Computed values

compound & symmetry & case & method & theoretical band gap [eV] & experiment \\
\hline
Al4 Ga1 In1 N6 & Cm & - & HSE06@PBE & 3.56 & - \\
TlScF4 & Cmcm & - & r2SCAN0 & 6.53 & - \\
cubic AgNi$_2$Sn & Fm$\bar{3}$m & - & DFT (PBEsol) & 0.00 & - \\
orthorhombic ordered Mg$_{0.5}$Zn$_{0.5}$O & Pna2$_1$ & - & HSE06 hybrid DFT & 3.89 & Mg0.5Zn0.5O (alloy): band gap 4.5 eV (film, metastable solid solution) \\
trigonal HfSiC$_2$ & P3m1 & at 4 GPa & DFT (PBEsol) & 1.17 & - \\
BaCaMo2O8 & I-4 & - & HSE06 hybrid DFT & 5.33 & - \\
L12 Pt$_3$Zn & - & +3% uniaxial strain along [001], other dimensions held & DFT (PBE) & 0.00 & - \\
3C-silicon carbide & F$\bar{4}$3m & - & GW (G0W0 from PBE) & 2.22 & band gap 2.23 eV (3C, 300 K) \\
monoclinic calcium niobium oxynitride & Cc & - & HSE06 hybrid DFT & 3.20 & CaNbO2N (perovskite, Pnma): band gap 2.0 eV \\
tetragonal Zr$_2$AuH$_2$ & I4/mmm & - & r2SCAN meta-GGA & 0.00 & - \\
zinc blende indium phosphide & F$\bar{4}$3m & -1.5% uniaxial strain along [111], other dimensions held & DFT (PBEsol) & 0.57 & unstrained InP (cubic (-43m), F-43m): band gap 1.35 eV \\
orthorhombic PbHgO$_2$ & Pnma & - & HSE06 hybrid DFT & 2.81 & - \\